First-principles data

LaAl2Si2 [No. 164] was studied in r²SCAN, where its unit-cell volume equals 108.9 Å³ and its number of formula units Z equals 1.
Within r²SCAN, KNaZnIn2O5 [P3m1] is found to have a volume of the conventional unit cell (10 atoms) of 131.1 Å³ and a volume per atom of 13.11 Å³.
LiInSe2 [No. 112] was studied in r²SCAN, where its unit-cell volume (16 atoms) equals 419.2 Å³.
Rh2Ir2Pd [No. 139] was studied in r²SCAN, where its conventional cell volume equals 141.5 Å³, its number of atoms in the cell equals 10 and its volume per atom equals 14.15 Å³.
CsRb3Br3I [No. 38] was studied in r²SCAN, where its unit-cell volume equals 733.0 Å³ and its number of formula units Z equals 2.
Hf4Zr8AgAu3 [No. 139] was studied in SevenNet-l3i5 (machine-learned potential), where its unit cell volume equals 689.9 Å³ and its number of formula units Z equals 2.
CsKB8O12F2 [P321] was studied in r²SCAN, where its conventional cell volume equals 288.7 Å³ and its number of atoms in the cell equals 24.
Within r2SCAN+U, LaCr2AmO6 [No. 26] is found to have a unit cell volume (20 atoms) of 232.6 Å³.
Within r2SCAN+rVV10, GaAsHBr [No. 156] is found to have a volume of the unit cell of 90.08 Å³ and a number of formula units Z of 1.
Sr2Ca3LaTe6 [No. 12] was studied in r2SCAN+rVV10, where its unit-cell volume (24 atoms) equals 809.0 Å³ and its volume per atom equals 33.71 Å³.
Y2CoNi3Ge4 [P-4m2] was studied in r²SCAN, where its cell volume equals 157.4 Å³ and its number of formula units Z equals 1.
Ni5Al2 [No. 166] was studied in PBEsol, where its volume of the conventional unit cell (hexagonal axes, Z = 3) equals 233.5 Å³ and its volume per atom equals 11.12 Å³.
Na9ScMo6O24 [R-3] was studied in r²SCAN, where its cell volume V (hexagonal axes) equals 3686 Å³ and its number of atoms in the cell equals 240.
Within r2SCAN+rVV10, KSrBr3 [No. 148] is found to have a volume of the conventional unit cell (hexagonal axes, 30 atoms) of 1145 Å³.
Within r²SCAN, Li3U2HfS6 [No. 12] is found to have a unit-cell volume of 476.2 Å³ and a number of atoms in the cell of 24.
Ti2FeNiAs2 [No. 122] was studied in r²SCAN, where its volume of the unit cell (24 atoms) equals 349.2 Å³.